DFT results

## LaEr3S6 (space group P21/m)
r²SCAN shifted to the HSE06 gap results
remark: 4f levels left out
theoretical absorption onset relative to the band gap: 0.77 eV
direct optical absorption onset E_onset at 10 μm⁻¹: 3.72 eV
linear absorption coefficient (direct transitions, 589 nm): 0.027 per μm
ideal solar cell efficiency η (thickness L = 0.5 μm, direct absorption): 8.4 %

## TlTeS3 (space group C2/m)
r²SCAN+rVV10 shifted to the HSE06 gap results
theoretical absorption onset relative to the band gap: 0.59 eV
direct optical absorption onset E_onset at 10 μm⁻¹: 1.91 eV
linear absorption coefficient (direct transitions, 589 nm): 23 per μm
ideal solar cell efficiency η (thickness L = 0.5 μm, direct absorption): 16.2 %

## TlAgMgSe2 (space group Cmme)
r²SCAN+rVV10 shifted to the HSE06 gap results
theoretical absorption onset relative to the band gap: 0.27 eV
direct optical absorption onset E_onset at 10 μm⁻¹: 3.01 eV
linear absorption coefficient (direct transitions, 589 nm): 0.99 per μm
ideal solar cell efficiency η (thickness L = 0.5 μm, direct absorption): 17.1 %

## C15H23NO5 (space group P1)
r²SCAN+rVV10 shifted to the HSE06 gap results
theoretical absorption onset relative to the band gap: 0.02 eV
direct optical absorption onset E_onset at 10 μm⁻¹: 3.21 eV
linear absorption coefficient (direct transitions, 589 nm): 0.00 per μm
ideal solar cell efficiency η (thickness L = 0.5 μm, direct absorption): 2.7 %

## Li2CrTiO4 (space group Pnma)
r²SCAN+U shifted to the HSE06 gap results
theoretical absorption onset relative to the band gap: 0.36 eV
direct optical absorption onset E_onset at 10 μm⁻¹: 2.37 eV
linear absorption coefficient (direct transitions, 589 nm): 0.057 per μm
ideal solar cell efficiency η (thickness L = 0.5 μm, direct absorption): 15.5 %

## CuPaS3 (space group Cmcm)
r²SCAN shifted to the HSE06 gap results
theoretical absorption onset relative to the band gap: 0.20 eV
direct optical absorption onset E_onset at 10 μm⁻¹: 1.91 eV
linear absorption coefficient (direct transitions, 589 nm): 25 per μm
ideal solar cell efficiency η (thickness L = 0.5 μm, direct absorption): 24.4 %

## Be2GeSiP4 (space group I-4)
r²SCAN shifted to the HSE06 gap results
theoretical absorption onset relative to the band gap: 1.01 eV
direct optical absorption onset E_onset at 10 μm⁻¹: 3.55 eV
linear absorption coefficient (direct transitions, 589 nm): 0.10 per μm
ideal solar cell efficiency η (thickness L = 0.5 μm, direct absorption): 7.6 %

## Rb2ScPuTe4 (space group P2/m)
r²SCAN+rVV10 shifted to the HSE06 gap results
theoretical absorption onset relative to the band gap: 0.12 eV
direct optical absorption onset E_onset at 10 μm⁻¹: 2.61 eV
linear absorption coefficient (direct transitions, 589 nm): 4.4 per μm
ideal solar cell efficiency η (thickness L = 0.5 μm, direct absorption): 22.5 %

## C16H15 (space group P-1)
r²SCAN+rVV10 shifted to the HSE06 gap results
theoretical absorption onset relative to the band gap: 0.00 eV
direct optical absorption onset E_onset at 10 μm⁻¹: 1.49 eV
linear absorption coefficient (direct transitions, 589 nm): 0.00 per μm
ideal solar cell efficiency η (thickness L = 0.5 μm, direct absorption): 23.2 %

## Rb2PmYSe4 (space group P2/m)
r²SCAN+rVV10 shifted to the HSE06 gap results
remark: 4f levels left out
theoretical absorption onset relative to the band gap: 0.61 eV
direct optical absorption onset E_onset at 10 μm⁻¹: 3.44 eV
linear absorption coefficient (direct transitions, 589 nm): 0.00 per μm
ideal solar cell efficiency η (thickness L = 0.5 μm, direct absorption): 2.5 %

## TlSeS (space group C2)
r²SCAN+rVV10 shifted to the HSE06 gap results
theoretical absorption onset relative to the band gap: 0.39 eV
direct optical absorption onset E_onset at 10 μm⁻¹: 2.15 eV
linear absorption coefficient (direct transitions, 589 nm): 7.5 per μm
ideal solar cell efficiency η (thickness L = 0.5 μm, direct absorption): 20.7 %

## CaYAsS (space group R3m)
r²SCAN shifted to the HSE06 gap results
theoretical absorption onset relative to the band gap: 0.80 eV
direct optical absorption onset E_onset at 10 μm⁻¹: 2.17 eV
linear absorption coefficient (direct transitions, 589 nm): 8.7 per μm
ideal solar cell efficiency η (thickness L = 0.5 μm, direct absorption): 12.2 %

## Li8Bi2Po (space group Immm)
r²SCAN shifted to the HSE06 gap results
theoretical absorption onset relative to the band gap: 0.39 eV
direct optical absorption onset E_onset at 10 μm⁻¹: 2.46 eV
linear absorption coefficient (direct transitions, 589 nm): 4.4 per μm
ideal solar cell efficiency η (thickness L = 0.5 μm, direct absorption): 22.8 %

## Hg2I3Cl (space group Pmm2)
r²SCAN+rVV10 shifted to the HSE06 gap results
theoretical absorption onset relative to the band gap: 0.13 eV
direct optical absorption onset E_onset at 10 μm⁻¹: 2.92 eV
linear absorption coefficient (direct transitions, 589 nm): 2.0 per μm
ideal solar cell efficiency η (thickness L = 0.5 μm, direct absorption): 21.7 %

## GdTa4O12 (space group Pm)
r²SCAN shifted to the HSE06 gap results
theoretical absorption onset relative to the band gap: 0.07 eV
direct optical absorption onset E_onset at 10 μm⁻¹: 1.60 eV
linear absorption coefficient (direct transitions, 589 nm): 7.2 per μm
ideal solar cell efficiency η (thickness L = 0.5 μm, direct absorption): 29.4 %

## Cs2InI5 (space group I4mm)
r²SCAN shifted to the HSE06 gap with spin–orbit coupling results
theoretical absorption onset relative to the band gap: 0.16 eV
direct optical absorption onset E_onset at 10 μm⁻¹: 3.08 eV
linear absorption coefficient (direct transitions, 589 nm): 0.00 per μm
ideal solar cell efficiency η (thickness L = 0.5 μm, direct absorption): 14.8 %